First-principles data

Q: What does r2SCAN give for the calcium manganese nitride Ca4MnN4 (space group P-1)?
A: The elastic shear modulus is 41.5 GPa, the modulus of elasticity in tension is 109 GPa, the Poisson's ratio is 0.31, the density ρ is 3.36 g/cm³, the bulk modulus is 92.4 GPa and the A^U is 1.6.

Task: estimate the r2SCAN result for Sr2RhIrGa4 (space group Amm2).
Answer: density of states at the Fermi level 0.47 per eV per atom

Q: What does r2SCAN give for the Sc-Zr-In compound Sc3Zr2In (space group Pmc2_1)?
A: The volume scaling exponent of the magnetic moment is -0.17 and the bulk modulus is 73.9 GPa.

Q: What does r2SCAN give for the rubidium lanthanum gold bromide RbLaAu2Br6 (space group R3)?
A: The electron effective mass m* is 0.30 m_0.

Task: estimate the r2SCAN result for the zirconium iridium silicide ZrIr6Si4 (space group P-6m2).
Answer: CIE 1976 lightness 76, CIELAB a* 2, CIE b* 3 and CIELAB chroma C* 3

Q: What does r2SCAN give for the tantalum nickel boride TaNiB (space group Cmcm)?
A: The plasma energy ħω_p is 3.59 eV, the RMS Fermi velocity is 4.05 ×10⁵ m/s, the electrical resistivity times electron MFP is 16.7 ×10⁻¹⁶ Ω m², the ωp,min is 2.09 eV, the highest plasma frequency ωp in any direction is 4.32 eV and the best-axis ρλ is 11.2 ×10⁻¹⁶ Ω m².

Task: estimate the r2SCAN+rVV10 result for SrBi2Ta2O9(100) covered by MgSc2S4(100).
Answer: minimum distance across the interface d_min 1.99 Å and interfacial dipole 0.778 eV

Task: estimate the HSE12+SOC result for zinc-blende GeC (space group F-43m) (remark: doubtful: it includes the strain energy of another functional's geometry).
Answer: ΔH_mix from the Fd-3m end members Ge and C 351.6 meV/atom

Task: estimate the r2SCAN+rVV10 result for Be3SiAs2Po2 (space group P-4m2).
Answer: enthalpy of formation -0.17 eV/atom

Q: What does r2SCAN with HSE06 band edges give for Si on B's site in Mg3BN3 (space group P63/mmc) (in the growth that favours it most)?
A: The energy of formation for net charge +1 with the electron chemical potential at the VBM is 2.75 eV, the energy of formation for net charge 0 with the electron chemical potential at the VBM is 3.28 eV and the energy of formation for net charge -1 with the electron chemical potential at the VBM is 4.79 eV.

Task: estimate the r2SCAN with spin–orbit coupling result for electrons in Li4SeO5 (space group C2/c).
Answer: S (600 K, doping 1e+18 cm⁻³) -550 μV/K, S (600 K, doping 1e+19 cm⁻³) -354 μV/K, S (600 K, doping 1e+20 cm⁻³) -170 μV/K and S (600 K, doping 1e+21 cm⁻³) -49 μV/K

Task: estimate the r2SCAN+U shifted to the HSE06 gap result for NaCoAsCl6 (space group P312).
Answer: refractive index n (λ → ∞) 1.99, electronic part of the relative permittivity (εel) 3.95, optical constant n at 589 nm 2.06, birefringence in the long-wavelength limit 0.063, Δn(589 nm) 0.075 and reciprocal dispersive power 18

Task: estimate the r2SCAN+rVV10 result for cubic TaN(100) covered by Ti5Al2C3(0001), fit 2.
Answer: ideal work of separation (W_sep) 3.47 J m-2, minimum distance across the interface d_min 2.14 Å and CPD 1.59 eV

Q: What does HSE06 with spin–orbit coupling give for electron carriers in Hg2GeO4 (space group Fddd)?
A: The S (900 K, doping 1e+18 cm⁻³) is -522 μV/K, the S (900 K, doping 1e+19 cm⁻³) is -326 μV/K and the S (900 K, doping 1e+20 cm⁻³) is -146 μV/K.

Q: What does r2SCAN+U give for MnNb3O8 (space group Cm)?
A: The total magnetic moment per atom is 0.08 μB per atom.

Q: What does r2SCAN on a learned potential's paths give for zinc vacancy migration in zinc chromium nitride ZnCrN2 (space group Pna2_1) (path: the easiest that leads in all three directions)?
A: The migration barrier Em for 3D percolation is 1.07 eV.